Computed values

Within DFT (r2SCAN), CaMnHf2Se6 in P-1 is found to have a volume of the unit cell (20 atoms) of 530.4 Å³. Within DFT-PBEsol, LiGaH4 in Cmcm is found to have a unit cell volume of 253.7 Å³, a number of formula units Z of 4 and a volume per atom of 10.57 Å³. TlRhSe2 in R-3m was studied in PET-OMat-S (machine-learned potential), where its cell volume V (hexagonal axes) equals 281.0 Å³ and its number of formula units Z equals 3. MnFe2SiGe in Pmma was studied in PET-OMat-S (machine-learned potential), where its unit cell volume equals 127.4 Å³ and its number of formula units Z equals 2. rock-salt PbTe in Fm-3m was studied in DFT (r2SCAN), where its cell volume V (Z = 4) equals 277.7 Å³. Within MS1, KNdSe2 in R-3m (remark: not the ground state) is found to have a volume of the unit cell (hexagonal axes, Z = 3) of 377.3 Å³ and a volume per atom of 31.44 Å³. Within PET-MAD-S 1.6+D3(BJ) (machine-learned potential), Si2Se3S in P1 is found to have a cell volume V of 163.6 Å³ and a number of formula units Z of 1. Pd3In2S2 in R-3m was studied in r2SCAN+D3(BJ), where its unit cell volume (hexagonal axes, Z = 3) equals 389.0 Å³. Within DFT (r2SCAN), TaReSi in P-62m is found to have a volume of the unit cell (9 atoms) of 132.7 Å³ and a volume per atom of 14.74 Å³. NaAgCl3 in R-3c was studied in DFT (r2SCAN), where its volume of the unit cell (hexagonal axes, Z = 6) equals 709.5 Å³ and its volume per atom equals 23.65 Å³. Mg5Y in P4/mmm was studied in DFT (r2SCAN), where its volume of the unit cell equals 144.7 Å³ and its number of atoms in the cell equals 6. Within DFT (r2SCAN), Ni2TiSi in Pnma is found to have a conventional cell volume (Z = 4) of 198.4 Å³. La2Ga3Ge in P-6m2 was studied in DFT (r2SCAN), where its unit-cell volume (Z = 1) equals 141.3 Å³ and its volume per atom equals 23.55 Å³. Within DFT (r2SCAN), Ir2SnPb in Amm2 is found to have a volume of the conventional unit cell of 162.4 Å³ and a number of formula units Z of 2. Within DFT-PBEsol, NaZnSb in P4/nmm is found to have a cell volume V (6 atoms) of 142.9 Å³. Within DFT-PBE, K5Te3 in I4/m is found to have a unit-cell volume of 1248 Å³, a number of formula units Z of 4 and a volume per atom of 39.01 Å³.